Simulation summary

Q: What does r²SCAN+rVV10 give for CsKZn2Cl6 (C2/c, monoclinic)?
A: The volume of the conventional unit cell is 1224 Å³ and the number of formula units Z is 4.

Q: What does DFT (r2SCAN) give for Ba3CrPu2O9 (P-3m1, trigonal)?
A: The cell volume V (15 atoms) is 226.8 Å³.

Task: estimate the DFT (r2SCAN) result for BeHPO4·5H2O (P1, triclinic).
Answer: unit cell volume (Z = 1) 174.9 Å³

Task: estimate the r²SCAN+U result for Li7CuFe2O10 (C2, monoclinic).
Answer: conventional cell volume (40 atoms) 329.6 Å³ and volume per atom 8.240 Å³

Task: estimate the DFT-PBEsol result for Co2Ni2In2BiSb (Pm, monoclinic).
Answer: conventional cell volume 136.6 Å³, number of atoms in the cell 8 and volume per atom 17.08 Å³

Task: estimate the DFT-PBEsol result for In2Al4N3Sb3 (Cm).
Answer: volume of the unit cell 490.4 Å³, number of formula units Z 2 and volume per atom 20.43 Å³

Q: What does PET-OMAD-S (machine-learned potential) give for baddeleyite-type NbNO (P21/c)?
A: The volume of the conventional unit cell (Z = 4) is 127.0 Å³ and the volume per atom is 10.58 Å³.

Q: What does DFT (LDA) give for Pb7S6Se (R3m) (remark: doubtful: it relaxed to a cell whose proportions differ from the given one's by over 8%)?
A: The volume of the unit cell (hexagonal axes, Z = 3) is 1318 Å³.